DFT results

r2SCAN run on orthorhombic GaIn4Sr (#63) finished: magnitude of the Ga quadrupole coupling constant = 4.82 MHz, highest nuclear quadrupole resonance frequency of gallium = 2.64 MHz
r2SCAN run on Sr2NiZn7 (P-4m2) finished: colour parameter L* = 85, CIELAB a* (+ red, − green) = 3, color parameter b* = 3, C* (CIELAB color) = 4
r2SCAN run on tetragonal TiHfGe2O8 (#82), ε_biax = -0.8% in the (001) plane finished: cell volume per atom = 10 Å³/atom
HSE06 run on orthorhombic FeLaSi2(100) surface (#63), slab thickness = 8.2 Å finished: workfunction = 3.5 eV